First-principles data

Q: What does r2SCAN meta-GGA give for K2Cu2Cd(CN)6 [No. 8]?
A: The density is 2.46 g/cm³ and the cohesive energy is 4.93 eV/atom.